BEEF-vdW gives Mn3CuIn4 (space group I4/mmm) (remark: not the ground state) a unit cell volume of 291.1 Å³ and a number of formula units Z of 2.
GGA-PBEsol predicts that YPdAgGe₂ (space group I4̄m2, tetragonal) has a unit cell volume of 183.3 Å³ and a number of atoms in the cell of 10.
SCAN gives MoAs (space group P6̄m2, hexagonal) a unit cell volume of 31.68 Å³, a number of formula units Z of 1 and a volume per atom of 15.84 Å³.
MACE-MPA-0 (machine-learned potential) predicts that ZrReSi (space group P-62m) has a unit cell volume of 146.1 Å³, a number of atoms in the cell of 9 and a volume per atom of 16.23 Å³.
r²SCAN predicts that chalcopyrite CdGeP2 (space group I-42d) has a unit cell volume of 359.4 Å³ and a number of formula units Z of 4.
PET-OMat-S+D3(BJ) (machine-learned potential) predicts that TiSiO₄ (space group Cmmm, orthorhombic) has a unit cell volume (12 atoms) of 110.3 Å³.
SevenNet-l3i5+D3(BJ) (machine-learned potential) predicts that CsRbI2 (space group P4/mmm) has a unit cell volume of 179.5 Å³ and a number of formula units Z of 1.
GGA-PBE gives YIn2N3 (space group P-3m1) a unit cell volume (Z = 1) of 81.60 Å³.